Computed values

When Co3Ag3In2Bi2 (Pmm2, No. 25) is calculated with PET-OMat-S (machine-learned potential), the volume of the unit cell is 203.9 Å³, the number of formula units Z is 1 and the volume per atom is 20.39 Å³.
When TiTaRu2 (Fm-3m, No. 225) is calculated with r2SCAN, the conventional cell volume is 242.1 Å³ and the number of formula units Z is 4.